Compound, Symmetry, Case, Method, Result
MgHf3S6, "C2/m, no. 12", start: r²SCAN, G0W0@r2SCAN, lifetime of electrons at 2 eV by G0W0 1.9 fs; inelastic mean free path of electrons at 2 eV by G0W0 1.1 nm; inelastic mean free path of electrons at 5 eV by G0W0 0.6 nm
Hf3Ti, P63/mmc, start: r²SCAN, G0W0@r2SCAN, lifetime of electrons at 2 eV by G0W0 2.9 fs; inelastic mean free path of electrons at 2 eV by G0W0 0.7 nm; lifetime of holes at 2 eV by G0W0 3.4 fs; inelastic mean free path of holes at 2 eV by G0W0 1.0 nm; inelastic mean free path of electrons at 5 eV by G0W0 0.2 nm
Mg3Au2, "I4/mmm, no. 139", -, G0W0@r2SCAN, lifetime of electrons at 2 eV by G0W0 9.7 fs; inelastic mean free path of electrons at 2 eV by G0W0 11.8 nm; inelastic mean free path of electrons at 5 eV by G0W0 2.9 nm; lifetime of holes at 2 eV by G0W0 8.1 fs; inelastic mean free path of holes at 2 eV by G0W0 8.9 nm
Cu3AuH, "Pm-3m, no. 221", -, G0W0@r2SCAN, lifetime of electrons at 2 eV by G0W0 11.3 fs; inelastic mean free path of electrons at 2 eV by G0W0 13.5 nm; inelastic mean free path of electrons at 5 eV by G0W0 3.4 nm; lifetime of holes at 2 eV by G0W0 21.3 fs; inelastic mean free path of holes at 2 eV by G0W0 3.9 nm
Y2AlGe3, "Pnma, no. 62", -, G0W0@r2SCAN, lifetime of electrons at 2 eV by G0W0 9.0 fs; inelastic mean free path of electrons at 2 eV by G0W0 2.7 nm; inelastic mean free path of electrons at 5 eV by G0W0 0.57 nm; lifetime of holes at 2 eV by G0W0 9.2 fs; inelastic mean free path of holes at 2 eV by G0W0 3.1 nm
NiRh3, "P63/mmc, no. 194", -, G0W0@r2SCAN, lifetime of electrons at 2 eV by G0W0 4.0 fs; inelastic mean free path of electrons at 2 eV by G0W0 3.94 nm; inelastic mean free path of electrons at 5 eV by G0W0 2.0 nm; lifetime of holes at 2 eV by G0W0 2.9 fs; inelastic mean free path of holes at 2 eV by G0W0 0.7 nm
Au17Al12, "I-43m, no. 217", start: r²SCAN, G0W0@r2SCAN, lifetime of electrons at 2 eV by G0W0 10.8 fs; inelastic mean free path of electrons at 2 eV by G0W0 5.3 nm; lifetime of holes at 2 eV by G0W0 11.5 fs; inelastic mean free path of holes at 2 eV by G0W0 6.9 nm; inelastic mean free path of electrons at 5 eV by G0W0 1.7 nm